Simulation summary

formula & space group & method & result \\
\hline
monoclinic As$_{3}$SbSn$_{2}$Zn$_{2}$ & C2 & r²SCAN+rVV10 & electron mass (at 21° from a) 0.022 m_e; electron mass (along b) 0.029 m_e; electron mass (at 21° from the normal to the ab plane) 0.035 m_e \\
Ag3Ga3SiSe8 & P-4 & r²SCAN+rVV10 & electron mass (in the ab plane) 0.16 m_e; electron mass (along c) 0.20 m_e \\
AlNbO4 & Pbcn & r²SCAN & electron mass (along c) 0.92 m_e; electron mass (along a) 1.5 m_e; electron mass (along b) 1.9 m_e \\
triclinic C$_{10}$H$_{20}$Cl$_{3}$NbO$_{2}$ & P-1 & r²SCAN+rVV10 & electron mass (at 5° from b) 25 m_e; electron mass (at 11° from the normal to the bc plane) 39 m_e \\
trigonal Br$_{6}$LiNaTc & P-31c & r²SCAN+rVV10 & electron mass (in the ab plane) 6.5 m_e; electron mass (along c) 12 m_e \\
Na2PuSe2S & C2/m & r²SCAN & electron mass (at 17° from a) 4.7 m_e; electron mass (along b) 22 m_e; electron mass (at 17° from the normal to the ab plane) 24 m_e \\
rhombohedral Ag$_{6}$F$_{8}$Hg & R-3 & r²SCAN & electron mass (in the ab plane) 0.40 m_e; electron mass (along c) 0.55 m_e \\
Na2ZrBr6 & P-31m & r²SCAN+rVV10 & electron mass (in the ab plane) 3.6 m_e; electron mass (along c) 9.9 m_e \\
low-temperature NaO$_{6}$Si$_{2}$Ti pyroxene & - & r²SCAN+U & electron mass (along b) 6.6 m_e \\
tetragonal ordered Mg$_{0.5}$Hg$_{0.5}$Se & I-42d & r²SCAN+rVV10 & electron mass (in the ab plane) 0.14 m_e; electron mass (along c) 0.15 m_e \\
tetragonal CuGa$_{2}$LiTe$_{4}$ & I-4 & r²SCAN+rVV10 & electron mass (in the ab plane) 0.24 m_e; electron mass (along c) 0.30 m_e \\
monoclinic Cd$_{2}$Cs$_{2}$O$_{3}$ & P2$_{1}$/c & r²SCAN & electron mass (along b) 0.22 m_e; electron mass (at 2° from a) 0.23 m_e; electron mass (at 2° from the normal to the ab plane) 0.27 m_e \\
triclinic AsCu$_{2}$MnO$_{6}$ & P1 & r²SCAN+U & electron mass (at 20° from the normal to the bc plane) 0.80 m_e; electron mass (at 21° from [101]) 1.2 m_e; electron mass (at 23° from the normal to the ac plane) 3.6 m_e \\
CuAuNb2S4 & P-3m1 & r²SCAN & electron mass (in the ab plane) 0.36 m_e; electron mass (along c) 0.22 m_e \\
monoclinic AlFrPo$_{2}$ & C2/c & r²SCAN+rVV10 & electron mass (normal to the ab plane) 0.31 m_e; electron mass (along a) 0.42 m_e; electron mass (along b) 0.86 m_e \\
trigonal CaO$_{6}$PdSe & P312 & r²SCAN & electron mass (in the ab plane) 2.8 m_e; electron mass (along c) 8.0 m_e \\
Rb3InO3 & C2/m & r²SCAN & electron mass (at 13° from [101]) 0.39 m_e; electron mass (along b) 0.41 m_e; electron mass (at 7° from [10−1]) 0.49 m_e \\
Pb3O2(CO3) & Pnma & r²SCAN+rVV10 & electron mass (along b) 0.51 m_e; electron mass (along c) 0.75 m_e; electron mass (along a) 0.88 m_e \\
sodium beryllium phosphate (NaBePO4) & No. 82 & r²SCAN & electron mass (in the ab plane) 0.55 m_e; electron mass (along c) 0.56 m_e \\
Janus SSeSn & P3m1 & r²SCAN+rVV10 & electron mass (in the ab plane) 0.34 m_e; electron mass (along c) 0.67 m_e \\
monoclinic Ag$_{2}$Cl$_{2}$ITl & P2$_{1}$/m & r²SCAN+rVV10 & electron mass (at 19° from [10−1]) 0.41 m_e; electron mass (along b) 0.59 m_e; electron mass (at 10° from [101]) 1.0 m_e \\
monoclinic Cl$_{5}$PuSn & P2$_{1}$/m & r²SCAN+rVV10 & electron mass (along b) 4.5 m_e \\
rhombohedral LaO$_{12}$Sr$_{3}$Ta$_{3}$ & R3m & r²SCAN & electron mass (in the ab plane) 1.1 m_e; electron mass (along c) 11 m_e \\
orthorhombic perovskite cadmium titanate & Pnma & r²SCAN & electron mass (along a) 1.1 m_e; electron mass (along c) 1.1 m_e; electron mass (along b) 1.1 m_e \\